According to r²SCAN, Li2AuVS4 in P-42m, No. 111 has a unit-cell volume (Z = 1) of 202.6 Å³.
According to r²SCAN, CaCu3Ge2 in C2/m has a unit-cell volume of 397.4 Å³, a number of atoms in the cell of 24 and a volume per atom of 16.56 Å³.
At the r2SCAN+U level, CaCuPdF6 in P42nm shows a unit-cell volume (18 atoms) of 244.4 Å³.
According to r²SCAN, Nd2CuO4-type La2PdO4 has a unit-cell volume (14 atoms) of 207.9 Å³ and a volume per atom of 14.85 Å³.